r²SCAN run on ordered Rb0.5K0.5Si (space group P23, #195) finished: conventional cell volume (64 atoms) = 2129 Å³
r²SCAN run on ruthenium tantalum oxide (RuTaO4) (space group Cmmm, #65) finished: unit cell volume (12 atoms) = 135.6 Å³, volume per atom = 11.30 Å³
r²SCAN run on V2Cu3Ga8 intermetallic (space group I-43d, #220) finished: unit cell volume (104 atoms) = 1601 Å³
r²SCAN+SOC run on hafnium titanium silicide (HfTiSi) (space group I4/mmm, #139) finished: cell volume (Z = 4) = 204.6 Å³
r²SCAN run on CoOsAl2 (space group Fm-3m) finished: volume of the conventional unit cell (16 atoms) = 201.6 Å³
HISS run on Nb4W2AgCu intermetallic (space group R-3m, #166) finished: unit cell volume (hexagonal axes, Z = 3) = 399.2 Å³, volume per atom = 16.63 Å³
r²SCAN+rVV10 run on Cl1 Cs2 La1 Te2 (space group P-3m1, #164) finished: unit cell volume (Z = 1) = 253.6 Å³
r²SCAN+rVV10 run on Rb2GeF4Br2 (space group I4/mmm) finished: unit cell volume = 433.7 Å³, number of atoms in the cell = 18
r²SCAN run on Ir2P (diiridium phosphide) (space group Fm-3m, #225) finished: unit cell volume (12 atoms) = 170.8 Å³, volume per atom = 14.23 Å³
r²SCAN+D3 run on CeSi (space group Pnma) finished: cell volume = 191.6 Å³, number of atoms in the cell = 8
r²SCAN run on Ta5Mo2 intermetallic (space group C2/m, #12) finished: unit cell volume (Z = 2) = 241.6 Å³
PBE+U run on Li3Mn4FeO8 (space group P-1) finished: conventional cell volume = 159.7 Å³, number of atoms in the cell = 16, volume per atom = 9.980 Å³
MEAM (force field) run on B2 TiPd finished: unit-cell volume = 31.21 Å³, number of formula units Z = 1
rev-vdW-DF2 run on As1 F3 Pb3 (space group P3m1, #156) finished: volume of the conventional unit cell = 158.6 Å³, number of formula units Z = 1
PBE run on AuPdPtSn (space group F-43m) finished: volume of the conventional unit cell = 279.8 Å³, number of atoms in the cell = 16
HSE06 run on cesium aluminum hydride (Cs3Al2H5) (space group Cmmm, #65) finished: unit-cell volume = 531.4 Å³, number of atoms in the cell = 20
PET-OMAD-S (machine-learned potential) run on ordered PbS0.75Te0.25 (space group R-3m, #166) finished: volume of the conventional unit cell (hexagonal axes) = 660.4 Å³, number of atoms in the cell = 24
PET-OMat-S (machine-learned potential) run on Mn6NiBi2 intermetallic (space group P-62m, #189) (remark: doubtful: it relaxed to a cell whose proportions differ from the given one's by over 8%) finished: unit cell volume = 163.4 Å³, number of formula units Z = 1, volume per atom = 18.15 Å³
PET-OMAD-S (machine-learned potential) run on CsNbF6 (cesium hexafluoroniobate) (space group R-3, #148) finished: unit cell volume (hexagonal axes, 24 atoms) = 450.1 Å³
PET-OMat-S (machine-learned potential) run on C3 Lu1 N6 Sc1 (space group Cm, #8) finished: volume of the unit cell (22 atoms) = 257.2 Å³
PBEsol run on PdNi intermetallic (space group P-6m2, #187) finished: unit cell volume (2 atoms) = 25.51 Å³
LDA run on SrAu5 intermetallic (space group F-43m, #216) finished: cell volume (24 atoms) = 460.8 Å³
r²SCAN run on BaPtSn intermetallic (space group C2/m, #12) finished: cell volume V (Z = 4) = 352.1 Å³
r²SCAN run on B2 YAu finished: conventional cell volume = 46.18 Å³, number of atoms in the cell = 2
PBEsol run on ScMnNi4 (space group F-43m) finished: unit-cell volume = 297.4 Å³, number of formula units Z = 4
r²SCAN run on Al9 Ba1 Cs1 Mg7 N16 Sr2 (space group P1, #1) finished: volume of the unit cell = 451.4 Å³, number of atoms in the cell = 36
MACE-MPA-0 (machine-learned potential) run on rock salt lead sulfide finished: volume of the unit cell (8 atoms) = 218.1 Å³
LDA run on B2 PdZn (space group Pm-3m) finished: unit cell volume (Z = 1) = 26.69 Å³, volume per atom = 13.34 Å³
WC run on ordered CdS0.5Te0.5 (space group Pmc21, #26) finished: cell volume V (8 atoms) = 231.7 Å³
r²SCAN run on ZnCdAl4O8 (space group C2/m) finished: unit cell volume = 280.4 Å³, number of formula units Z = 2, volume per atom = 10.02 Å³
r²SCAN run on full-Heusler ScCo2Sn finished: cell volume V (16 atoms) = 235.9 Å³
HISS run on lanthanum manganese ruthenium phosphide (LaMnRuP2) (space group I-4m2, #119) finished: cell volume (10 atoms) = 163.5 Å³, volume per atom = 16.35 Å³